Calculated properties

Task: estimate the r2SCAN+rVV10 result for Bi2Te2S on BiOBr.
Answer: interface binding energy 12.1 meV Å⁻², d_int 3.60 Å and interface dipole barrier 0.0555 eV

Task: estimate the r2SCAN result for a film of Si₀.₉Hf₀.₁O₂ on Ge (remark: a learned potential made the glass; this method failed its lab check).
Answer: insulator mass density ρ 2.778 g/cc and optical dielectric constant of the insulator 2.253

Q: What does r2SCAN+rVV10 give for NaYbP₂S₆ in P1̄?
A: The density of electronic states at εF is 0.52 per eV per atom.

Task: estimate the HSE06 result for MgZn₂Mn₃O₈ in P1.
Answer: largest sphere-integrated Mn moment magnitude 3.34 μB

Q: What does LAK give for Ta₄CN₃ in Pmm2?
A: The formation energy from the elements is -1.01 eV/atom.

Task: estimate the r2SCAN shifted to the HSE06 gap result for Be₂TeS in I4̄2d.
Answer: photon energy at which the direct absorption coefficient reaches 1 μm⁻¹ 4.13 eV, calculated excess of the optical onset over the energy gap 1.14 eV, photon energy at which the direct absorption coefficient reaches 10 μm⁻¹ 4.72 eV, direct optical absorption coefficient α at λ = 589 nm 0.00 per μm and limiting efficiency of a 0.5-micrometre-thick solar cell based on the direct absorption spectrum 0.1 %

Q: What does HSE06 give for PtCoPb₂O₆ in R3̄?
A: The net magnetic moment μ is 0.32 μ_B/atom.

Task: estimate the HSE06 result for Li in an interstitial position in Pd₃P₂S₈ in P3̄m1 (remark: further charges may be stable).
Answer: (+1/0) charge transition level above the VBM 2.14 eV and (+1/0) charge transition level below the CBM 0.45 eV

Task: estimate the PET-OMat-S (machine-learned potential) result for a Ga-on-Ge substitution in BaSrPtGe in R3m (1 in 7).
Answer: energy of substitution 0.13 eV

Task: estimate the r2SCAN+rVV10 result for C26H32N4O8Zn in P-1.
Answer: C44 6.6 GPa, C55 14.1 GPa, C66 13.8 GPa, C14 -1.3 GPa, C15 12.2 GPa and C16 -3.9 GPa

Task: estimate the r2SCAN result for α-Sr₂V₂O₇ in P1̄ (at 300 K).
Answer: phonon frequency below which 50% of the heat is carried for a grain size of 100 nm 53 1/cm and phonon frequency below which 90% of the heat is carried for a grain size of 100 nm 170 1/cm

Task: estimate the r2SCAN+rVV10 result for C₁₄H₂₀FNOS in P2₁.
Answer: C11 19.5 GPa, C12 7.5 GPa, C13 6.6 GPa, C22 16.6 GPa, C23 6.8 GPa and C33 21.1 GPa

Task: estimate the LDA result for Fe₂Ga₂O₅ in P3̄m1 (spins ferromagnetic).
Answer: calculated VBM–CBM gap 0.00 eV

Q: What does r2SCAN+rVV10 give for Pb₇SnTe₈ in Fm3̄m?
A: The mean Bader basin volume V_Bader of Pb is 27.6 Å3, the mean Bader basin volume V_Bader of Sn is 26.4 Å3 and the mean Bader basin volume V_Bader of Te is 40.3 Å3.

Task: estimate the HSE06+D3 result for PNO₂F₆ in Cmmm (at 1.5 GPa) (remark: doubtful: two programs disagree under rVV10).
Answer: b lattice parameter 6.759 Å and relative volume change -6.759 %

Task: estimate the r2SCAN+U result for K4Ce3VO8 in R-3m.
Answer: shortest V–O bond length 2.32 Å, shortest Ce–O bond length 2.35 Å and shortest K–O bond length 2.77 Å

Task: estimate the r2SCAN shifted to the HSE06 gap result for GeIrTe in P2₁/c.
Answer: 589 nm refractive index for polarization 31° off the c-axis 4.70, 589 nm refractive index along an indicatrix axis inclined at 56° to a 4.81 and refractive index along the b axis at 589 nm 5.41

Q: What does r2SCAN give for DyWB4 in Pbam (remark: 4f levels left out)?
A: The distance to the convex hull is 0.0 meV per atom, the calculated density is 10.21 g/cc and the energy of formation including the spin-orbit interaction is -0.644 eV/atom.

Task: estimate the r2SCAN result for RhSb2 in Pnnm.
Answer: incompressibility 113 GPa

Task: estimate the r2SCAN result for Rh3IrSn4 in Pm.
Answer: mean Bader basin volume V_Bader of Rh 19.2 Å3, mean Bader basin volume V_Bader of Ir 21.9 Å3 and mean Bader basin volume V_Bader of Sn 18.0 Å3

Task: estimate the r2SCAN result for FeNi₄Pt₇ in P1̄.
Answer: μ_0M_s 0.66 T and spin polarisation at the Fermi level -56 %

Q: What does r2SCAN give for UPtGe in Pnma?
A: The Vzz at the Ge nucleus is 3.91 ×10²¹ V/m², the absolute value of the nuclear quadrupole coupling constant of germanium is 18.5 MHz and the highest pure quadrupole resonance frequency of germanium is 3.08 MHz.

Task: estimate the HSE06 result for Cs₃Sc₃PaSe₈ in R3̄m.
Answer: calculated VBM–CBM gap 1.64 eV

Task: estimate the HSE06 result for Cs₂CuBr₃ in C2/c.
Answer: calculated minimum direct energy gap 4.00 eV and calculated band-gap energy (incl. SOC) 3.97 eV